DFT-PBEsol gives ZrIr2Li [P4/mmm] (on the lattice of ZrIr2Zn) a resistivity times mean free path, ρλ (along c) of 21.82 10⁻¹⁶ Ω m².